First-principles data

compound  space group  theory  result
ScNi2Sn3  I4/mmm  DFT-r2SCAN  partial DOS of Sc 3d states at EF per eV and Sc atom 0.85; partial DOS of Ni 3d states at EF per eV and Ni atom 0.46; partial DOS of Sn 5s states at EF per eV and Sn atom 0.043; partial DOS of Sn 5p states at EF per eV and Sn atom 0.27
Zn3Cs2S4  Ibam, No. 72  r2SCAN+rVV10 shifted to the HSE06 gap  direct absorption onset at α = 1 μm⁻¹ 4.13 eV; calculated blueshift of the absorption onset from the bandgap 0.04 eV; direct absorption onset at α = 10 μm⁻¹ 4.96 eV; absorption coefficient at 589 nm from direct transitions 0.00 per μm; theoretical maximum power conversion efficiency of a 0.5 μm thick solar cell from direct absorption 0.0 %
C36H42O2  P-1, No. 2  r2SCAN+rVV10 shifted to the HSE06 gap  n(589 nm) at 19° from the a axis 1.60; principal refractive index at 589 nm (axis inclined 24° to c) 2.08; RI at 589 nm (vibration direction 18° from b) 2.20
HgAsO3  P-31m  r2SCAN+rVV10  atomic volume 16 Å³ per atom